Calculated properties

Compound & Space group & Method & Electronic dielectric permittivity ε$_{el}$ (r2SCAN meta-GGA) & experiment \\
\hline
cesium zinc arsenide (CsZnAs) & P6$_3$/mmc, No. 194 & r2SCAN & 8.40 & - \\
strontium niobium selenide (SrNb$_2$Se$_4$) & Pmn2$_1$, No. 31 & r2SCAN & 12.02 & - \\
CFO$_3$RbSr & P-6m2, No. 187 & r2SCAN & 2.31 & - \\
potassium cadmium phosphide (KCdP) & P-6m2, No. 187 & r2SCAN & 8.13 & - \\
Ac3AlO6 & Cmc21 & r2SCAN & 3.70 & - \\
chalcopyrite AgAlS$_2$ & I-42d, No. 122 & r2SCAN & 5.25 & - \\
rubidium calcium bromide (RbCaBr$_3$) & Pnma, No. 62 & r2SCAN & 2.86 & - \\
As$_5$Na$_2$S$_9$Tl & P1, No. 1 & r2SCAN & 6.42 & - \\
Br$_3$NSn$_3$ & P-6, No. 174 & r2SCAN & 4.73 & - \\
rubidium sodium zinc telluride (RbNaZnTe$_2$) & C2/m, No. 12 & r2SCAN & 4.28 & - \\
TeCl4 & Pna21 & r2SCAN & 4.06 & - \\
yttrium niobium rhenium nitride (Y$_2$NbReN$_6$) & Pc, No. 7 & r2SCAN & 11.75 & - \\
SnO2 & Imm2 & r2SCAN & 4.37 & SnO2 (rutile, P42/mnm): electronic permittivity 4 (directional average) \\
α-Hg3S2Cl2 & I213 & r2SCAN & 4.94 & - \\
RbTlBaCr2O8 & R3m & r2SCAN & 3.71 & - \\
ordered Hg$_{0.5}$Cd$_{0.5}$P$_2$ & Pc, No. 7 & r2SCAN & 10.14 & - \\
MgSn(BO3)2 & R-3c & r2SCAN & 3.12 & - \\
sodium palladium fluoride (Na$_2$PdF$_4$) & P2$_1$/c, No. 14 & r2SCAN & 2.35 & - \\
potassium copper tantalum selenide (K$_2$CuTaSe$_4$) & Fddd, No. 70 & r2SCAN & 4.73 & - \\
cubic Cs$_3$Sb & - & r2SCAN & 6.62 & - \\
AgSb$_2$Te$_4$Tl & R-3m, No. 166 & r2SCAN & 31.90 & - \\
AgSbO3 & C2/m & r2SCAN & 4.29 & - \\
rhombohedral AsF$_6$Na & R-3, No. 148 & r2SCAN & 1.85 & - \\
InSe$_3$Si & C2/m, No. 12 & r2SCAN & 7.50 & - \\
ZnIr2Te4 & Fd-3m & r2SCAN & 14.84 & - \\
sodium silver oxide (NaAg$_3$O$_2$) & Ibam, No. 72 & r2SCAN & 5.92 & - \\
Hg$_3$I$_2$In$_2$Se$_5$ & P1, No. 1 & r2SCAN & 7.37 & - \\
rubidium zirconium fluoride (Rb$_2$ZrF$_6$) & P-3m1, No. 164 & r2SCAN & 2.15 & - \\
strontium oxide (SrO$_2$) & I4/mmm, No. 139 & r2SCAN & 3.10 & - \\
rubidium lithium zinc sulfide (RbLiZnS$_2$) & I-4m2, No. 119 & r2SCAN & 4.09 & - \\
Br$_3$Cs$_4$GeI$_3$ & R3c, No. 161 & r2SCAN & 3.25 & - \\
LiSi2BO6 & P1 & r2SCAN & 2.51 & - \\